Calculated properties

| Formula | Symmetry | Functional | Refractive index at 589 nm with excitons |
|---|---|---|---|
| Zn2PN3 | Cmc21 | HSE06+BSE | 2.263 |